Calculated properties

Hf3Si2 [P4/mbm] by MS2 -> cell volume 175.9 Å³, number of formula units Z 2
orthorhombic W₂TiC₂Si [Amm2] by PBEsol -> unit cell volume (12 atoms) 145.1 Å³
CdHgTe2 [R-3m] by PBE -> cell volume (hexagonal axes, 12 atoms) 348.0 Å³
ZrWSi2 [Pmmm] by PBE -> unit cell volume 64.64 Å³, number of formula units Z 1, volume per atom 16.16 Å³